* LiCu2BiS4 (I-42m), -0.75% biaxial strain in the (001) plane: r2SCAN D(E) averaged from about 0.2 eV below to about 0.2 eV above EF 0.429 states/eV per atom, E_strain 0.401 meV atom⁻¹, average of the two in-plane principal stresses (tension taken as positive) -0.389 GPa